DFT results

| crystal | symmetry | case | method | remark | average electron effective mass [mₑ] |
|---|---|---|---|---|---|
| gibbsite Al(OH)3 | P21/c | - | r2SCAN+rVV10 | - | 0.48 |
| Na6AsPS8 | Pm | - | TPSS | doubtful | 2.31 |
| orthorhombic magnesium tin nitride | - | - | r²SCAN | - | 0.19 |
| C2H9GaN2 | Cc | - | r2SCAN+rVV10 | - | 2.00 |
| Na2TeCl4I2 | I4/m | - | LAK | doubtful | 0.18 |
| ordered In0.5Ga0.5As | I-42d | - | r2SCAN+rVV10 | - | 0.04 |
| GaAlS3 | R3c | - | LDA | doubtful | 0.45 |
| silver tetracyanoborate (AgBC4N4) | P-43m | uniaxial [001] strain of -1.6% | LDA | - | 2.89 |
| CaTi2TeO8 | C2/m | - | r²SCAN | - | 1.40 |
| SrYF5 | C2/c | - | r²SCAN | - | 1.30 |
| C14H8S2 | P21/c | external pressure of 4 GPa | HSE06+D3 | - | 1.35 |
| BiInSb2S6 | R3m | - | LDA | doubtful: the gap is so narrow that the bands may be inverted | 0.22 |